Computed values

GGA-PBEsol gives Cs2GeCl5Br (I4mm) (+1.5% uniaxial strain along [001]) a volume of 30.2 Å³/atom.
DSH predicts that Ac2SeH4 (R-3m) (on the lattice of Ac2SH4) has a calculated smallest direct gap of 3.935 eV.